With SevenNet-0 (machine-learned potential), we obtain for Mo3Cr4Nb2 (P-3m1) a bulk modulus B of 232 GPa.
With r2SCAN, we obtain for GaAlB3N5 (R3m) (+0.75% biaxial strain in the (0001) plane) an energy difference ΔE with respect to the unstrained lattice of 1.739 meV atom⁻¹ and an average in-plane stress (tensile positive) of 4.661 GPa.
Calculations on Sn3O2F2 (Pnma) with r2SCAN+rVV10 yield an average volume per atom of 20.0 A^3/atom.
Calculations on Co2K6O5 (P42/mnm) with r2SCAN+U and HSE06 yield an electronic dielectric constant of 2.91, an optical index n of 1.71, a double refraction of 0.033, a normal-incidence reflectivity from ε_∞ of 0.068, an electronic polarisability of 23.7 Å³ per formula unit and a frequency of the highest polar LO mode of 684 cm⁻¹.
Calculations on N on Se's site in AgScSe2 (P-3m1) with r2SCAN with HSE06 band edges yield a trap level E_t − E_v (0/-) of 0.01 eV and a trap depth E_c − E_t (0/-) of 1.51 eV.
Calculations on Er on Al's site in Al2(CN2)3 (R-3c) (in equilibrium with the phases into which the crystal would decompose) with r2SCAN with HSE06 band edges yield a formation energy ΔE_f with the Fermi level at the center of the bandgap of 0.56 eV.
With r2SCAN+U, we obtain for FeK3Te2O9 (P-3m1) an average net Bader charge per K atom of 0.84 e, an average net Bader charge per Fe atom of 2.03 e, an average net Bader charge per Te atom of 3.43 e and an average net Bader charge per O atom of -1.27 e.
Calculations on a single indium impurity atom in SnGe7 (P-43m) with r2SCAN (remark: it replaces Ge; with a chemical potential of 0.0 eV for the replaced atom) yield an E_sol relative to the pure solute element of 0.32 eV.
With r2SCAN, we obtain for TaNb6W5 (Immm) a formation energy per atom of -0.02 eV per atom.
Calculations on BiCu5Y12 (Immm) with r2SCAN yield a main component V_zz of the EFG tensor at Bi of 9.07 ×10²¹ V/m², an EFG asymmetry parameter η at the Bi site of 0.03, an unsigned quadrupole coupling constant (QCC) of Bi of 92.5 MHz and a frequency of the uppermost Bi NQR line of 15.4 MHz.
With HSE06, we obtain for CoFr2F5 (Pmmm) a computed energy gap of 4.07 eV.
Calculations on Tl2LaAcS4 (P2/m) with r2SCAN+rVV10 yield an average volume per atom of 29.8 A^3/atom.
With r2SCAN, we obtain for AgNi4Ca (F-43m) a saturation magnetization of 0.26 T and a spin polarization at E_F of -42 %.
With r2SCAN, we obtain for BeY2O4 (Pnma) an isochoric specific heat capacity (298 K) of 0.506 J/g·K.
With DD-RSH-CAM, we obtain for a missing Se atom in Al2Cu2Se3S (C2) (position 2a, x/a = 0, y/b = 0.73, z/c = 0) a trap level E_t − E_v (2+/0) of 1.03 eV, a trap depth E_c − E_t (2+/0) of 2.18 eV, a trap level E_t − E_v (0/-) of 2.06 eV, a trap depth E_c − E_t (0/-) of 1.14 eV, a trap level E_t − E_v (-/2-) of 2.72 eV and a trap depth E_c − E_t (-/2-) of 0.49 eV.
With r2SCAN, we obtain for LaSbO4 (P21/c) a distance to the convex hull of 0.0 meV atom⁻¹, a crystal binding energy relative to isolated atoms of 5.55 eV per atom, a D_calc of 6.53 g/cm3 and a spin-orbit-corrected formation energy per atom of -2.574 eV per atom.
Calculations on Rh2BaP2 (I4/mmm) with r2SCAN yield a main component V_zz of the EFG tensor at Ba of -8.66 ×10²¹ V/m², an EFG asymmetry parameter η at the Ba site of 0.00, an unsigned quadrupole coupling constant (QCC) of Ba of 49.4 MHz, a frequency of the uppermost Ba NQR line of 24.7 MHz, a main component V_zz of the EFG tensor at P of -2.61 ×10²¹ V/m² and an EFG asymmetry parameter η at the P site of 0.00.
With r2SCAN, we obtain for B3 AlP an rms vibrational amplitude of aluminum along a single axis at T = 0 K of 0.051 Å and an rms vibrational amplitude of phosphorus along a single axis at T = 0 K of 0.048 Å.
Calculations on InIrF6 (C2/m) with r2SCAN+rVV10 yield a distance to the convex hull of 77 meV atom⁻¹, a crystal binding energy relative to isolated atoms of 4.06 eV per atom, a D_calc of 6.68 g/cm3 and a spin-orbit-corrected formation energy per atom of -2.131 eV per atom.
With r2SCAN, we obtain for GaPt2BaSi (P4/nmm) a barium 5d density of states at the Fermi energy per eV per barium atom of 0.66, a platinum 5d density of states at the Fermi energy per eV per platinum atom of 0.34, a gallium 4s density of states at the Fermi energy per eV per gallium atom of 0.052, a gallium 4p density of states at the Fermi energy per eV per gallium atom of 0.89 and a silicon 3p density of states at the Fermi energy per eV per silicon atom of 0.57.
Calculations on the (10-10) face of PbAgSm (P63mc) (8.5 Å thin film) with PBEsol yield an electron work function of 4.32 eV.
With r2SCAN+rVV10, we obtain for Cu2LaSb2O4S2 (I4/mmm) a DOS at the Fermi level of 0.26 per eV per atom.
With r2SCAN shifted to the HSE06 gap, we obtain for Zn2SrBaF8 (I-4) a n(0) of 1.47, an electronic dielectric constant of 2.16, a 589 nm refractive index of 1.48, a birefringence Δn at long wavelengths of 0.002, a refractive-index anisotropy at 589 nm of 0.002 and a V_d of 93.
Calculations on Co3Fe (I4/mmm) with r2SCAN yield a modulus of rigidity (G) of 66.6 GPa, an elastic modulus (E) of 180 GPa, a Poisson's ratio of 0.35, a D_calc of 8.74 g/cm3, a bulk modulus of elasticity of 202 GPa and a universal elastic anisotropy (A_U) of 5.1.
With PBE, we obtain for fluorite-type BaF2 a formation energy per atom of -3.89 eV per atom. In the lab, BaF2 (Fm-3m) shows a formation enthalpy of -1207.1 kJ/mol (298 K).
With r2SCAN, we obtain for Pt2Ti2Y (I4/mmm) a reflectivity for light of wavelength 450 nm of 44 %, a reflectivity for light of wavelength 550 nm of 50 %, a reflectivity for light of wavelength 633 nm of 50 % and a reflectivity for light of wavelength 650 nm of 49 %.
With PBEsol, we obtain for In3AuAs2Te2 (P-4m2) (shear strain of +6.75% between the [110] and [001] directions) a lowest zone-centre optic mode frequency (negative when imaginary) of 19.06 cm⁻¹.
Calculations on C2H6N4O4PRb (Fdd2) with r2SCAN+rVV10 yield a m_e* of 11.00 m_0.
With r2SCAN, we obtain for Pd4AsS7 (P1) an average volume per atom of 18.7 A^3/atom.
With r2SCAN, we obtain for substitutional Zr on the Si site in a-Si4N2O5 (averaged over sites) (remark: the same calculation in HSE06 failed its lab check in oxides; a learned potential made the glass) a trap level E_t − E_v (+/0) of -0.27 eV and a trap level E_t − E_v (0/-) of 3.81 eV.
With r2SCAN, we obtain for VFeNaSe3 (P21/m) an average volume per atom of 20.9 A^3/atom.
With LMBJ, we obtain for Al2BeSiN4 (I-42m) a m_e* of 0.41 m_0.